Simulation summary

crystal	space group	case	theory	result
Ho2O2(CN2)	P-3m1, no. 164	300 K	r2SCAN meta-GGA	third-order anharmonic force in classically sampled thermal configurations as a percent of the harmonic force 16; percentage contribution of four-phonon processes to the scattering of heat-carrying phonons 12; tunnelling contribution as a percentage of thermal conductivity 2
ordered In0.125Ga0.875As	R3m, no. 160	cell parameters taken from InGa7P8	HSE12s	computed bandgap energy 1.4 eV